crystal; symmetry; theory; remark; formation energy per atom [eV per atom]; experiment
Li2Ni(CO3)2·4H2O; P21/c; r2SCAN+U+rVV10; -; -1.4; -
GaAlAsSb; P3m1, trigonal; DFT-HSE06; doubtful: it includes the strain energy of another functional's geometry; -0.4; -
MnOs; Pm-3m; DFT-r2SCAN; -; -0.1; -
ZrW2O8; P213; BLYP; -; -2.7; -
Nd2NiO4; I4/mmm, tetragonal; DFT-PBEsol; -; -2.7; -
CdHgS2; R-3m, rhombohedral; RPA@r2SCAN; -; -0.4; -
BaPdGa; P213, cubic; DFT-r2SCAN; -; -0.7; -
Pt2PdSe6; P-31c, trigonal; optB88-vdW; doubtful: it includes the strain energy of another functional's geometry; -0.3; -
Pu2SOF2; P-4m2, tetragonal; SevenNet-l3i5 (machine-learned potential); -; -2.9; -
BaAg2Sb2; P4/nmm; r2SCAN+rVV10; -; -0.6; -
Sn2GeZnSe4; Pm, monoclinic; DFT (LDA); doubtful: it includes the strain energy of another functional's geometry; -0.4; -
Na2Co2F7; C2/m; r2SCAN+U; -; -2.5; -
half-Heusler MnPtSn; F-43m; AM05; -; -0.2; -
NaMgScTe3; R3m, rhombohedral; DFT-r2SCAN; -; -1.3; -
MnAlN2; I-42d, tetragonal; DFT-r2SCAN; -; -0.9; -
InGa2AlN2P2; Pm, monoclinic; DFT-HSE06; -; -0.3; -
Li2AgPuCl6; R3, rhombohedral; r2SCAN+U; -; -1.9; -
AgAu3In4O8; R-3m, rhombohedral; r2SCAN+D3(BJ); doubtful: it includes the strain energy of another functional's geometry; -1.2; -
chalcopyrite ZnSnAs2; -; BLYP; -; -0.2; formation enthalpy = -58.6 kJ/mol
CaHfZn; P4/nmm, tetragonal; DFT-r2SCAN; -; -0.1; -
YScZn4; Immm, orthorhombic; DFT-r2SCAN; -; -0.4; -
Mn2Te2Se; C2/m, monoclinic; r2SCAN+rVV10; -; -0.6; -
In2SnTeO8; Cmmm; DFT-r2SCAN; -; -1.6; -
WPt3; P4/mmm, tetragonal; DFT-r2SCAN; -; -0.2; -